{"compound": "B₃BaLiS₆", "space_group": "#9", "method": "DFT (r2SCAN)", "largest component of the Pockels tensor [pm/V]": 2.04, "(n³r)_max [pm/V]": 18.2, "largest n³r divided by the dielectric constant along the field [pm/V]": 2.68}
{"compound": "Cu2S", "space_group": "P43212", "system": "interstitial Li, in the growth that favours it most", "method": "r2SCAN with HSE06 band edges", "formation energy in the +1 charge state with the Fermi level at the valence band maximum [eV]": 0.42, "formation energy in the 0 charge state with the Fermi level at the valence band maximum [eV]": 2.13, "formation energy in the -1 charge state with the Fermi level at the valence band maximum [eV]": 4.04}